{"compound": "Sr2Pt4InGe3", "space_group": "P-4m2", "method": "r²SCAN", "hull distance [meV/atom]": 28, "crystal binding energy relative to isolated atoms [eV/atom]": 4.87, "DOS(EF) [per eV per atom]": 0.51, "unrenormalised electronic heat capacity coefficient [mJ/(mol K²)]": 12.0, "density ρ [g/cm^3]": 10.45, "ΔHf (incl. SOC) [eV/atom]": -0.806}
{"compound": "3R-NbS2", "space_group": "R3m", "system": "+1.5% shear strain between [11-20] and [1-100]", "method": "PBEsol+DMFT", "Sommerfeld coefficient γ [mJ/(mol K²)]": 7.482, "measured": "unstrained NbS2 (2H, P63/mmc): Sommerfeld coefficient 18 mJ/(mol K²) (approximate value)"}
{"compound": "Ba3Sc2O7", "space_group": "I4/mmm", "method": "r²SCAN", "hull distance [meV/atom]": 81, "crystal binding energy relative to isolated atoms [eV/atom]": 5.86, "DOS(EF) [per eV per atom]": 0.63, "unrenormalised electronic heat capacity coefficient [mJ/(mol K²)]": 17.9, "density ρ [g/cm^3]": 5.39}
{"compound": "B3PAsSb", "space_group": "Cm", "method": "PET-OMAD-S (machine-learned potential)", "wavenumber of the lowest-lying optical phonon at the Brillouin zone centre (negative if imaginary) [cm-1]": 138.1, "directionally averaged linear coefficient of thermal expansion (CTE) at room temperature [ppm/K]": 3.332, "mode-averaged Grüneisen parameter at room temperature": 0.663, "heat capacity at room temperature under constant pressure [J/(mol K)]": 103.08, "absolute entropy at 298.15 K [J/(mol K)]": 99.48}
{"compound": "CoPt4", "space_group": "I4/mmm", "system": "ε_biax = +1.6% in the (001) plane, all other strains zero", "method": "PBEsol+DMFT", "Sommerfeld coefficient γ [mJ/(mol K²)]": 64.30}
{"compound": "AgAlSiS4", "space_group": "I-4", "method": "r²SCAN", "isochoric molar heat capacity at 50 K [J/(mol K)]": 40.6, "isochoric molar heat capacity at 100 K [J/(mol K)]": 79.8, "isochoric molar heat capacity at 200 K [J/(mol K)]": 126.7, "isochoric molar heat capacity at 298 K [J/(mol K)]": 148.4, "isochoric molar heat capacity at 600 K [J/(mol K)]": 167.3, "isochoric molar heat capacity at 1000 K [J/(mol K)]": 171.5}
{"compound": "Ba6P2BrCl3", "space_group": "C2/m", "method": "r2SCAN+rVV10", "hull distance [meV/atom]": 20, "crystal binding energy relative to isolated atoms [eV/atom]": 4.18, "DOS(EF) [per eV per atom]": 0.34, "unrenormalised electronic heat capacity coefficient [mJ/(mol K²)]": 9.7, "density ρ [g/cm^3]": 4.40}
{"compound": "Hf3Pd2PtGa3", "space_group": "P-6", "method": "r²SCAN", "hull distance [meV/atom]": 0.0, "crystal binding energy relative to isolated atoms [eV/atom]": 5.47, "DOS(EF) [per eV per atom]": 0.36, "unrenormalised electronic heat capacity coefficient [mJ/(mol K²)]": 7.74, "density ρ [g/cm^3]": 12.44, "ΔHf (incl. SOC) [eV/atom]": -0.859}
{"compound": "Mn2PtS6", "space_group": "C2/m", "method": "r2SCAN+rVV10", "isochoric molar heat capacity at 50 K [J/(mol K)]": 31.5, "isochoric molar heat capacity at 100 K [J/(mol K)]": 92.7, "isochoric molar heat capacity at 200 K [J/(mol K)]": 170.1, "isochoric molar heat capacity at 298 K [J/(mol K)]": 197.1, "isochoric molar heat capacity at 600 K [J/(mol K)]": 216.9, "isochoric molar heat capacity at 1000 K [J/(mol K)]": 221.4}
{"compound": "BaIrZn3", "space_group": "P4/nmm", "method": "r²SCAN", "hull distance [meV/atom]": 0.0, "crystal binding energy relative to isolated atoms [eV/atom]": 3.11, "DOS(EF) [per eV per atom]": 0.49, "unrenormalised electronic heat capacity coefficient [mJ/(mol K²)]": 5.75, "density ρ [g/cm^3]": 7.56, "ΔHf (incl. SOC) [eV/atom]": -0.390}
{"compound": "Ti6C3O2", "space_group": "C2/m", "system": "(110) surface, 4.3 Å thick layer", "method": "PBEsol+DMFT", "Sommerfeld coefficient γ [mJ/(mol K²)]": 22.64}
{"compound": "CaLaAsTe", "space_group": "R3m", "method": "r²SCAN", "absolute entropy at 298.15 K [J/(mol K)]": 158.84}
{"compound": "tetragonal zircon BiVO4", "space_group": "I4_1/amd", "method": "GGA-PBEsol", "absolute entropy at 298.15 K [J/(mol K)]": 144.30}
{"compound": "Li2MnInS4", "space_group": "P2/m", "method": "r²SCAN", "hull distance [meV/atom]": 55, "crystal binding energy relative to isolated atoms [eV/atom]": 3.67, "DOS(EF) [per eV per atom]": 0.22, "unrenormalised electronic heat capacity coefficient [mJ/(mol K²)]": 4.24, "density ρ [g/cm^3]": 3.68}
{"compound": "In(SeO3)F", "space_group": "P-1", "method": "r²SCAN", "isochoric molar heat capacity at 50 K [J/(mol K)]": 27.6, "isochoric molar heat capacity at 100 K [J/(mol K)]": 60.6, "isochoric molar heat capacity at 200 K [J/(mol K)]": 97.8, "isochoric molar heat capacity at 298 K [J/(mol K)]": 117.0, "isochoric molar heat capacity at 600 K [J/(mol K)]": 139.2, "isochoric molar heat capacity at 1000 K [J/(mol K)]": 145.2}
{"compound": "SrCaSn", "space_group": "Pnma", "method": "r²SCAN", "S_vib(50 K) [J/(mol K)]": 20.4, "S_vib(100 K) [J/(mol K)]": 54.0, "S_vib(200 K) [J/(mol K)]": 99.6, "S_vib(298 K) [J/(mol K)]": 128.4, "S_vib(600 K) [J/(mol K)]": 180.0, "S_vib(1000 K) [J/(mol K)]": 217.8}
{"compound": "Y7SiS5", "space_group": "Cmcm", "method": "r²SCAN", "hull distance [meV/atom]": 22, "crystal binding energy relative to isolated atoms [eV/atom]": 5.62, "DOS(EF) [per eV per atom]": 0.49, "unrenormalised electronic heat capacity coefficient [mJ/(mol K²)]": 14.9, "density ρ [g/cm^3]": 4.62}
{"compound": "LaNiIrSnP", "space_group": "P4/nmm", "method": "r²SCAN", "hull distance [meV/atom]": 80, "crystal binding energy relative to isolated atoms [eV/atom]": 5.31, "DOS(EF) [per eV per atom]": 0.56, "unrenormalised electronic heat capacity coefficient [mJ/(mol K²)]": 6.60, "density ρ [g/cm^3]": 9.59, "ΔHf (incl. SOC) [eV/atom]": -0.829}
{"compound": "Ir8Cu", "space_group": "I4/mmm", "system": "(110) surface, 11.4 Å thick layer", "method": "PBEsol+DMFT", "Sommerfeld coefficient γ [mJ/(mol K²)]": 26.802}
{"compound": "Ni4GeSi", "space_group": "P4mm", "method": "r²SCAN", "hull distance [meV/atom]": 56, "crystal binding energy relative to isolated atoms [eV/atom]": 4.88, "DOS(EF) [per eV per atom]": 0.20, "unrenormalised electronic heat capacity coefficient [mJ/(mol K²)]": 2.88, "density ρ [g/cm^3]": 7.96}
{"compound": "Pt2In3", "space_group": "P-3m1", "method": "r²SCAN", "isochoric molar heat capacity at 50 K [J/(mol K)]": 62.0, "isochoric molar heat capacity at 100 K [J/(mol K)]": 100.5, "isochoric molar heat capacity at 200 K [J/(mol K)]": 117.5, "isochoric molar heat capacity at 298 K [J/(mol K)]": 121.5, "isochoric molar heat capacity at 600 K [J/(mol K)]": 124.0, "isochoric molar heat capacity at 1000 K [J/(mol K)]": 124.5}
{"compound": "amorphous Ge–Se (20 at.% Ge and 80 at.% Se)", "method": "r2SCAN+rVV10", "remark": "a learned potential made the glass", "lattice vibrational entropy at room temperature [k_B per atom]": 5.00, "zero-point energy (ZPE) [meV/atom]": 27.3}
{"compound": "LaSc4Zn5", "space_group": "P4/mmm", "method": "r²SCAN", "hull distance [meV/atom]": 19, "crystal binding energy relative to isolated atoms [eV/atom]": 3.11, "DOS(EF) [per eV per atom]": 0.82, "unrenormalised electronic heat capacity coefficient [mJ/(mol K²)]": 19.3, "density ρ [g/cm^3]": 5.40}
{"compound": "LiScPu2S4", "space_group": "P2/m", "method": "r²SCAN", "hull distance [meV/atom]": 45, "crystal binding energy relative to isolated atoms [eV/atom]": 5.05, "DOS(EF) [per eV per atom]": 0.29, "unrenormalised electronic heat capacity coefficient [mJ/(mol K²)]": 5.44, "density ρ [g/cm^3]": 6.85, "ΔHf (incl. SOC) [eV/atom]": -2.031}